DFT results

crystal	symmetry	theory	result
TiSeS	#160	r2SCAN+rVV10	E above hull 9 meV per atom; cohesive energy per atom 4.97 eV per atom; total DOS at the Fermi energy 0.13 per eV per atom; bare linear specific-heat coefficient γ$_b$ 0.90 mJ/(mol K²); density ρ 4.12 g/cm3
Sn$_4$ZnIr$_3$Sr$_2$	#115	DFT (r2SCAN)	E above hull 78 meV per atom; cohesive energy per atom 4.41 eV per atom; total DOS at the Fermi energy 0.61 per eV per atom; bare linear specific-heat coefficient γ$_b$ 14.5 mJ/(mol K²); density ρ 9.46 g/cm3; spin-orbit-corrected formation energy per atom -0.450 eV per atom
Pd2NiAl	Fm-3m	DFT (r2SCAN)	E above hull 91 meV per atom; cohesive energy per atom 4.64 eV per atom; total DOS at the Fermi energy 0.58 per eV per atom; bare linear specific-heat coefficient γ$_b$ 5.44 mJ/(mol K²); density ρ 9.29 g/cm3
LaAg2Zn3	Cmcm	DFT (r2SCAN)	E above hull 59 meV per atom; cohesive energy per atom 2.58 eV per atom; total DOS at the Fermi energy 0.54 per eV per atom; bare linear specific-heat coefficient γ$_b$ 7.68 mJ/(mol K²); density ρ 7.76 g/cm3
TaNbSe	P4/nmm	r2SCAN+rVV10	E above hull 0.0 meV per atom; cohesive energy per atom 6.56 eV per atom; total DOS at the Fermi energy 0.57 per eV per atom; bare linear specific-heat coefficient γ$_b$ 4.02 mJ/(mol K²); density ρ 10.38 g/cm3; spin-orbit-corrected formation energy per atom -0.623 eV per atom
SrPd3Pt2	P6/mmm	DFT (r2SCAN)	E above hull 78 meV per atom; cohesive energy per atom 4.67 eV per atom; total DOS at the Fermi energy 0.81 per eV per atom; bare linear specific-heat coefficient γ$_b$ 11.40 mJ/(mol K²); density ρ 11.81 g/cm3; spin-orbit-corrected formation energy per atom -0.412 eV per atom
PtPdV$_2$	#123	DFT (r2SCAN)	E above hull 59 meV per atom; cohesive energy per atom 5.22 eV per atom; total DOS at the Fermi energy 0.91 per eV per atom; bare linear specific-heat coefficient γ$_b$ 8.56 mJ/(mol K²); density ρ 11.79 g/cm3; spin-orbit-corrected formation energy per atom -0.434 eV per atom
AgHfSc$_2$	#123	DFT (r2SCAN)	E above hull 46 meV per atom; cohesive energy per atom 4.42 eV per atom; total DOS at the Fermi energy 0.96 per eV per atom; bare linear specific-heat coefficient γ$_b$ 9.04 mJ/(mol K²); density ρ 7.26 g/cm3; spin-orbit-corrected formation energy per atom -0.106 eV per atom
UNpN2	R-3m	DFT (r2SCAN)	E above hull 0.0 meV per atom; cohesive energy per atom 6.40 eV per atom; total DOS at the Fermi energy 0.53 per eV per atom; bare linear specific-heat coefficient γ$_b$ 5.04 mJ/(mol K²); density ρ 14.16 g/cm3; spin-orbit-corrected formation energy per atom -1.583 eV per atom
Cu$_2$Pd$_4$Ca	#139	DFT (r2SCAN)	E above hull 77 meV per atom; cohesive energy per atom 4.06 eV per atom; total DOS at the Fermi energy 0.32 per eV per atom; bare linear specific-heat coefficient γ$_b$ 5.18 mJ/(mol K²); density ρ 8.89 g/cm3
Fe$_6$CN	#148	DFT (r2SCAN)	E above hull 150 meV per atom; cohesive energy per atom 4.96 eV per atom; total DOS at the Fermi energy 0.68 per eV per atom; bare linear specific-heat coefficient γ$_b$ 12.80 mJ/(mol K²); density ρ 7.34 g/cm3
RuMnNbGe	#216	DFT (r2SCAN)	E above hull 156 meV per atom; cohesive energy per atom 5.20 eV per atom; total DOS at the Fermi energy 0.05 per eV per atom; bare linear specific-heat coefficient γ$_b$ 0.48 mJ/(mol K²); density ρ 9.68 g/cm3
Mo2Co3Rh3	Amm2	DFT (r2SCAN)	E above hull 85 meV per atom; cohesive energy per atom 5.28 eV per atom; total DOS at the Fermi energy 0.73 per eV per atom; bare linear specific-heat coefficient γ$_b$ 13.68 mJ/(mol K²); density ρ 10.83 g/cm3
V6MoRh	Cmmm	DFT (r2SCAN)	E above hull 7 meV per atom; cohesive energy per atom 5.11 eV per atom; total DOS at the Fermi energy 0.76 per eV per atom; bare linear specific-heat coefficient γ$_b$ 14.32 mJ/(mol K²); density ρ 7.77 g/cm3
AlAuZr	#186	DFT (r2SCAN)	E above hull 0.0 meV per atom; cohesive energy per atom 4.94 eV per atom; total DOS at the Fermi energy 0.26 per eV per atom; bare linear specific-heat coefficient γ$_b$ 1.83 mJ/(mol K²); density ρ 9.30 g/cm3; spin-orbit-corrected formation energy per atom -0.739 eV per atom
PtNi$_{15}$Ge$_4$	#123	DFT (r2SCAN)	E above hull 27 meV per atom; cohesive energy per atom 4.74 eV per atom; total DOS at the Fermi energy 0.88 per eV per atom; bare linear specific-heat coefficient γ$_b$ 41.6 mJ/(mol K²); density ρ 10.11 g/cm3; spin-orbit-corrected formation energy per atom -0.187 eV per atom
GaMgSc	#194	DFT (r2SCAN)	E above hull 0.0 meV per atom; cohesive energy per atom 3.34 eV per atom; total DOS at the Fermi energy 0.17 per eV per atom; bare linear specific-heat coefficient γ$_b$ 1.20 mJ/(mol K²); density ρ 4.01 g/cm3
Sr5Rh2Ag2	Cmce	DFT (r2SCAN)	E above hull 59 meV per atom; cohesive energy per atom 3.04 eV per atom; total DOS at the Fermi energy 0.51 per eV per atom; bare linear specific-heat coefficient γ$_b$ 10.80 mJ/(mol K²); density ρ 5.25 g/cm3
CsRh5Te8	C2/m	r2SCAN+rVV10	E above hull 12 meV per atom; cohesive energy per atom 4.10 eV per atom; total DOS at the Fermi energy 0.34 per eV per atom; bare linear specific-heat coefficient γ$_b$ 11.1 mJ/(mol K²); density ρ 7.68 g/cm3; spin-orbit-corrected formation energy per atom -0.530 eV per atom
EuCsF$_3$	#221	DFT (r2SCAN)	E above hull 19 meV per atom; cohesive energy per atom 4.68 eV per atom; total DOS at the Fermi energy 0.13 per eV per atom; bare linear specific-heat coefficient γ$_b$ 1.55 mJ/(mol K²); density ρ 5.20 g/cm3
Zn$_5$MnSc$_6$	#71	DFT (r2SCAN)	E above hull 28 meV per atom; cohesive energy per atom 3.23 eV per atom; total DOS at the Fermi energy 0.84 per eV per atom; bare linear specific-heat coefficient γ$_b$ 23.8 mJ/(mol K²); density ρ 4.82 g/cm3
AlCuNb	#107	DFT (r2SCAN)	E above hull 106 meV per atom; cohesive energy per atom 4.90 eV per atom; total DOS at the Fermi energy 0.42 per eV per atom; bare linear specific-heat coefficient γ$_b$ 2.94 mJ/(mol K²); density ρ 6.91 g/cm3
MgNi2-type Fe$_2$Hf	-	DFT (r2SCAN)	E above hull 8 meV per atom; cohesive energy per atom 5.48 eV per atom; total DOS at the Fermi energy 0.52 per eV per atom; bare linear specific-heat coefficient γ$_b$ 3.63 mJ/(mol K²); density ρ 11.06 g/cm3; spin-orbit-corrected formation energy per atom -0.252 eV per atom
Nb2CrRu	Fm-3m	DFT (r2SCAN)	E above hull 71 meV per atom; cohesive energy per atom 5.80 eV per atom; total DOS at the Fermi energy 0.38 per eV per atom; bare linear specific-heat coefficient γ$_b$ 3.56 mJ/(mol K²); density ρ 9.23 g/cm3
AuRhNiHf	#47	DFT (r2SCAN)	E above hull 0.0 meV per atom; cohesive energy per atom 5.61 eV per atom; total DOS at the Fermi energy 0.14 per eV per atom; bare linear specific-heat coefficient γ$_b$ 1.32 mJ/(mol K²); density ρ 14.78 g/cm3; spin-orbit-corrected formation energy per atom -0.666 eV per atom
IrCo$_2$Si	#216	DFT (r2SCAN)	E above hull 76 meV per atom; cohesive energy per atom 5.60 eV per atom; total DOS at the Fermi energy 0.56 per eV per atom; bare linear specific-heat coefficient γ$_b$ 5.28 mJ/(mol K²); density ρ 11.8 g/cm3; spin-orbit-corrected formation energy per atom -0.281 eV per atom
NiLi$_2$Si$_3$	#194	DFT (r2SCAN)	E above hull 0.0 meV per atom; cohesive energy per atom 3.98 eV per atom; total DOS at the Fermi energy 0.13 per eV per atom; bare linear specific-heat coefficient γ$_b$ 1.92 mJ/(mol K²); density ρ 3.28 g/cm3
Au$_3$RhCa$_2$Ge$_4$	#115	DFT (r2SCAN)	E above hull 93 meV per atom; cohesive energy per atom 4.04 eV per atom; total DOS at the Fermi energy 0.51 per eV per atom; bare linear specific-heat coefficient γ$_b$ 12.1 mJ/(mol K²); density ρ 8.94 g/cm3; spin-orbit-corrected formation energy per atom -0.521 eV per atom
In$_3$Ag$_5$Mg$_2$	#12	DFT (r2SCAN)	E above hull 70 meV per atom; cohesive energy per atom 2.57 eV per atom; total DOS at the Fermi energy 0.28 per eV per atom; bare linear specific-heat coefficient γ$_b$ 6.6 mJ/(mol K²); density ρ 7.62 g/cm3
Ga$_5$Ru$_6$Hf	#65	DFT (r2SCAN)	E above hull 0.0 meV per atom; cohesive energy per atom 5.32 eV per atom; total DOS at the Fermi energy 0.78 per eV per atom; bare linear specific-heat coefficient γ$_b$ 22.0 mJ/(mol K²); density ρ 11.18 g/cm3; spin-orbit-corrected formation energy per atom -0.463 eV per atom
MnNiTe$_4$	#10	r2SCAN+rVV10	E above hull 35 meV per atom; cohesive energy per atom 3.36 eV per atom; total DOS at the Fermi energy 0.42 per eV per atom; bare linear specific-heat coefficient γ$_b$ 5.94 mJ/(mol K²); density ρ 7.05 g/cm3; spin-orbit-corrected formation energy per atom -0.293 eV per atom
Al$_2$Pd$_3$Mg	#123	DFT (r2SCAN)	E above hull 3 meV per atom; cohesive energy per atom 4.40 eV per atom; total DOS at the Fermi energy 0.32 per eV per atom; bare linear specific-heat coefficient γ$_b$ 4.56 mJ/(mol K²); density ρ 7.44 g/cm3